Sn5Pr3 [Cmcm, #63]
functional: isotropic Eliashberg theory in r2SCAN
Tc (iso. Eliashberg, r2SCAN): 5.4 K